DFT (r2SCAN) run on C3Ca2 (Fdd2) finished: volume = 16 Å³ per atom